DFT results

tetragonal CrO(PO4) (P4/n, tetragonal); r2SCAN+U+rVV10; energy per unit area required to peel a layer from the bulk: 24.7 meV/Å^2; energy per atom required to isolate a layer from the bulk: 61 meV atom⁻¹; IE (monolayer): 7.89 eV; single-layer electron affinity: 5.70 eV